Computed values

- CdPd4Sb3Sr2 (P-4m2): revTPSS (remark: doubtful: it includes the strain energy of another functional's geometry) E_form -0.73 eV per atom
- BaCaGe4O10 (P1): r2SCAN meta-GGA E_form -2.22 eV per atom
- MoTa2W (P4/mmm): HSE06 hybrid DFT (remark: doubtful: it includes the strain energy of another functional's geometry) E_form -0.15 eV per atom
- Ge2Pt7Sb (I4/mmm): r2SCAN meta-GGA E_form -0.33 eV per atom
- CaNa5P4Ta (Cc): r2SCAN meta-GGA E_form -0.79 eV per atom
- Co2Si6W (C222): vdW-DF2 (remark: doubtful: it includes the strain energy of another functional's geometry) E_form 0.39 eV per atom
- BCr2Ge (P63/mmc): r2SCAN meta-GGA E_form 0.03 eV per atom
- SrLaPt (Pmmn): r²SCAN+rVV10 E_form -0.79 eV per atom
- Ag2BaS4Sn (I222): vdW-DF2 E_form -0.89 eV per atom
- I3Y (R-3): r²SCAN+rVV10 E_form -1.62 eV per atom [measured: formation enthalpy = -598 kJ/mol (298 K)]
- HfO4Pb2 (R-3m): r²SCAN+U E_form -2.27 eV per atom
- Hf5In2N3 (R-3m): N12 E_form -1.16 eV per atom